Computed values

## tetragonal Zn2HgMgS4 (space group I-42m, #121)
HSE06 results
lattice thermal conductivity along a at 300 K by the Boltzmann equation in HSE06: 5.13 W/(m K)
lattice thermal conductivity along b at 300 K by the Boltzmann equation in HSE06: 5.13 W/(m K)
lattice thermal conductivity along c at 300 K by the Boltzmann equation in HSE06: 4.38 W/(m K)
free path beyond which half of the heat is carried at 300 K by the Boltzmann equation in HSE06: 164.1 nm
mean lattice thermal conductivity with one isotope of each element at 300 K by the Boltzmann equation in HSE06: 4.98 W/(m K)
share of the heat-carrying phonons' scattering that is by four-phonon collisions at 300 K by the Boltzmann equation in HSE06: 20.6 %